First-principles data

According to r2SCAN meta-GGA, NiAs-type PtBi (#194) has a volume of the conventional unit cell (4 atoms) of 92.03 Å³.